Computed values

RuSi(110) with a Sb(0001) overlayer by r²SCAN+rVV10 => ideal work of separation 1.14 J m⁻², work of adhesion (capped at twice the metal surface energy) 0.60 J m⁻², contact angle θ 0 °, interfacial distance 2.48 Å
hexagonal Ta2AlC(0001)/tetragonal TiAl(101) by r²SCAN+rVV10 => ideal work of separation 4.57 J m⁻², smallest cross-interface atomic separation 2.65 Å, contact potential across the interface 0.65 eV
P63/mmc C(0001) on R-3m Bi2Te3(0001) by r²SCAN+rVV10 (remark: this method failed a lab check: work of separation) => ideal work of separation 0.28 J m⁻²
tetragonal La2O2Te(103)/orthorhombic BaZnF4(010) by r²SCAN+rVV10 => ideal work of separation 0.58 J m⁻², smallest cross-interface atomic separation 2.59 Å, interface dipole barrier 0.52 eV
orthorhombic Ba2ZnAs2(110)/tetragonal MgF2(110) by r²SCAN+rVV10 => ideal work of separation 0.34 J m⁻², smallest cross-interface atomic separation 2.65 Å, interface dipole barrier -0.78 eV
rhombohedral PdCoO2(0001)/hexagonal AlN(11-20) by r²SCAN+rVV10 (remark: this method failed a lab check: work of separation) => ideal work of separation 3.55 J m⁻²
V(110) on HfO2(110) (polar orthorhombic hafnia structure) by r²SCAN+rVV10 (remark: this method failed a lab check: a work of adhesion's change between two substrates) => ideal work of separation 2.50 J m⁻², work of adhesion (capped at twice the metal surface energy) 2.50 J m⁻², contact angle θ 98 °
P42/mnm GeO2(100) on Pnnm InS(010) by r²SCAN+rVV10 => ideal work of separation 1.10 J m⁻², smallest cross-interface atomic separation 2.12 Å, interface dipole barrier 0.513 eV
C49-type TiSi2(010) with a CoAl(110) overlayer by r²SCAN+rVV10 => ideal work of separation 3.18 J m⁻², work of adhesion (capped at twice the metal surface energy) 3.18 J m⁻², contact angle θ 79 °, interfacial distance 1.89 Å
trigonal HfSe2(0001)/cubic CaF2(111), coincidence cell 2 by r²SCAN+rVV10 => ideal work of separation 0.218 J m⁻², smallest cross-interface atomic separation 2.97 Å, interface dipole barrier 0.0694 eV
tetragonal MgTa2O6(100)/tetragonal PbBrF(001) by r²SCAN+rVV10 => ideal work of separation 0.29 J m⁻², smallest cross-interface atomic separation 2.35 Å, interface dipole barrier 0.31 eV
orthorhombic LaGaO3(100)/tetragonal CuGaSe2(110) by r²SCAN+rVV10 => ideal work of separation 1.25 J m⁻², smallest cross-interface atomic separation 1.89 Å, interface dipole barrier -1.40 eV
monoclinic Ta2O5(110)/orthorhombic MoO3(100) by r²SCAN+rVV10 => ideal work of separation 0.378 J m⁻², smallest cross-interface atomic separation 2.24 Å, interface dipole barrier 0.301 eV
orthorhombic NiB(111)/hexagonal GaN(10-10) by r²SCAN+rVV10 (remark: this method failed a lab check: work of separation) => ideal work of separation 2.39 J m⁻²
tetragonal HfSiO4(110)/monoclinic Ga2O3(100) by r²SCAN+rVV10 => ideal work of separation 0.67 J m⁻², smallest cross-interface atomic separation 2.01 Å, interface dipole barrier -0.14 eV
P63/mmc C(0001) on P-3m1 HfSe2(0001) by r²SCAN+rVV10 (remark: this method failed a lab check: work of separation) => ideal work of separation 0.32 J m⁻²
cubic Nb3Au(110)/rhombohedral ZnPtF6(01-12) by r²SCAN+rVV10 (remark: this method failed a lab check: work of separation) => ideal work of separation 4.41 J m⁻²
cubic LaMg2(111)/orthorhombic TiSi(001) by r²SCAN+rVV10 => ideal work of separation 2.36 J m⁻², smallest cross-interface atomic separation 2.69 Å, contact potential across the interface -0.83 eV
Pnnm PtO2(110) on Pnma Ca3AsN(100) by r²SCAN+rVV10 => ideal work of separation 2.36 J m⁻², smallest cross-interface atomic separation 2.22 Å
P63/mmc Mg(10-10) on C2/c BeP2(11-1) by r²SCAN+rVV10 (remark: this method failed a lab check: work of separation) => ideal work of separation 1.09 J m⁻²
cubic CdF2(110)/cubic AlP(110) by r²SCAN+rVV10 => ideal work of separation 2.07 J m⁻², smallest cross-interface atomic separation 1.75 Å, interface dipole barrier -0.922 eV
P63/mmc AlTi4N3(0001) on Pm-3m YAg(111) by r²SCAN+rVV10 => ideal work of separation 3.11 J m⁻², smallest cross-interface atomic separation 2.78 Å, contact potential across the interface 1.50 eV
cubic TbMg(100)/orthorhombic FeAs2(101) by r²SCAN+rVV10 (remark: this method failed a lab check: work of separation) => ideal work of separation 3.21 J m⁻²
Fd-3m ZnCr2O4(110) on F-43m GaAs(110), fit 2 by r²SCAN+rVV10 => ideal work of separation 1.47 J m⁻², smallest cross-interface atomic separation 1.89 Å, interface dipole barrier 0.246 eV
tetragonal Ga2AsP(001) [zincblende (100)]/orthorhombic Ba3GeO(010) by r²SCAN+rVV10 => ideal work of separation 1.43 J m⁻², smallest cross-interface atomic separation 1.84 Å
hexagonal PtSn(10-10)/GaSe(0001) [P6_3/mmc] by r²SCAN+rVV10 (remark: this method failed a lab check: work of separation) => ideal work of separation 0.29 J m⁻²
hexagonal BN(0001)/rhombohedral RbNdSe2(0001) by r²SCAN+rVV10 => ideal work of separation 0.176 J m⁻², smallest cross-interface atomic separation 3.39 Å, interface dipole barrier 0.0803 eV
tetragonal ZnSnAs2(100)/cubic ZnSe(100), coincidence cell 2 by r²SCAN+rVV10 => work of separation W_sep 1.43 J m⁻², min. cross-interface atomic distance 2.38 Å, interface dipole potential step -0.14 eV
cubic LuPd(111)/hexagonal K3As(0001) by r²SCAN+rVV10 (remark: this method failed a lab check: work of separation) => ideal work of separation 0.77 J m⁻²
orthorhombic SrRuO3(010)/cubic GaP(100) by r²SCAN+rVV10 (remark: this method failed a lab check: work of separation) => ideal work of separation 2.12 J m⁻²
trigonal MgO2H2(0001)/TiO2(101) [P4_2/mnm] by r²SCAN+rVV10 => ideal work of separation 0.33 J m⁻², smallest cross-interface atomic separation 1.87 Å, interface dipole barrier -0.28 eV
F-43m GaP(100) on I4/mcm TlSe(110) by r²SCAN+rVV10 => ideal work of separation 0.47 J m⁻², smallest cross-interface atomic separation 2.43 Å, interface dipole barrier 0.81 eV